First-principles data

| Crystal | Symmetry | Functional | Result |
|---|---|---|---|
| orthorhombic dibarium silicate | Pnma, orthorhombic | HSE06 | unit-cell volume (28 atoms) 448.0 Å³; volume per atom 16.00 Å³ |
| ordered Nb0.5Ta0.5C | R-3m, rhombohedral | PBE | conventional cell volume (hexagonal axes, 24 atoms) 270.7 Å³ |
| Ba14Sn3As12 | R3, rhombohedral | r2SCAN+rVV10 | unit cell volume (hexagonal axes, Z = 3) 2926 Å³ |
| SrCa2Se3 | P-3m1 | PBEsol | volume of the unit cell 160.9 Å³; number of atoms in the cell 6 |
| Zr2VTe6 | C2/m, monoclinic | r2SCAN+rVV10 | unit-cell volume (Z = 2) 527.6 Å³ |
| W2VMo3Cr2 | I4mm | r2SCAN | unit cell volume 230.0 Å³; number of atoms in the cell 16; volume per atom 14.38 Å³ |
| ordered In0.75Al0.25Sb0.5As0.5 | Pmm2, orthorhombic | r2SCAN | cell volume 241.5 Å³; number of atoms in the cell 8; volume per atom 30.19 Å³ |
| CaN6 | Fddd, orthorhombic | PBEsol | unit cell volume (Z = 8) 725.4 Å³ |
| copper(II) aluminate | P1, triclinic | r2SCAN+U | conventional cell volume 527.0 Å³; number of formula units Z 8 |
| Ga2Al4As2PSb3 | Pm | PBEsol | unit cell volume (12 atoms) 303.5 Å³ |
| Mg8SiGe3 | Pm-3m | r2SCAN | unit cell volume 256.6 Å³; number of atoms in the cell 12 |
| AgAlTiSe4 | I-4, tetragonal | SCAN | unit cell volume (Z = 2) 366.3 Å³; volume per atom 26.17 Å³ |
| chalcopyrite lithium gallium ditelluride | - | MACE-MPA-0+D3(BJ) (machine-learned potential) | volume of the unit cell (Z = 4) 459.8 Å³ |
| LiTl2PSe4 | I-4, tetragonal | r2SCAN+rVV10 | unit-cell volume 433.4 Å³; number of atoms in the cell 16 |
| Na4BrF3 | Pm-3m, cubic | SCAN+rVV10 | cell volume V 130.5 Å³; number of atoms in the cell 8; volume per atom 16.31 Å³ |
| MnPd2Au | Fm-3m | MACE-MPA-0 (machine-learned potential) | cell volume (Z = 4) 258.5 Å³ |
| TiAg | Pm-3m, cubic | PBEsol | unit cell volume 33.81 Å³; number of atoms in the cell 2 |
| CaCo2Sn7 | I4/mmm, tetragonal | r2SCAN | unit cell volume 440.2 Å³; number of formula units Z 2; volume per atom 22.01 Å³ |
| Sm2PdGa3 | Cm | r2SCAN | cell volume V 248.8 Å³; number of atoms in the cell 12 |
| LuPtP | P-6m2, hexagonal | LDA | cell volume V 52.17 Å³; number of formula units Z 1 |
| CeCoAl4 | Pmma | r2SCAN | unit cell volume 210.1 Å³; number of atoms in the cell 12; volume per atom 17.51 Å³ |
| Ba3MgCd2O6 | C2 | CAM-B3LYP | unit cell volume (24 atoms) 450.2 Å³; volume per atom 18.76 Å³ |
| ZnAlAsS | I2_12_12_1, orthorhombic | r2SCAN | conventional cell volume (Z = 4) 341.0 Å³ |
| Sb4S3Se3 | Pm, monoclinic | r2SCAN+D3(BJ) | unit cell volume 520.9 Å³; number of formula units Z 2 |